{"compound": "CsSbB2O6", "space_group": "Pna2_1, orthorhombic", "method": "HSE06, on the structure from r2SCAN", "ε_∞ (HSE06)": 2.89}
{"compound": "KPt5(CN)11", "space_group": "C2, monoclinic", "method": "HSE06, on the structure from r2SCAN", "ε_∞ (HSE06)": 3.15}
{"compound": "MgHg(CO3)2", "space_group": "R-3, rhombohedral", "method": "HSE06, on the structure from r2SCAN", "ε_∞ (HSE06)": 3.15}
{"compound": "alpha-potassium tetrabromozincate", "method": "HSE06, on the structure from r2SCAN+rVV10", "ε_∞ (HSE06)": 2.77}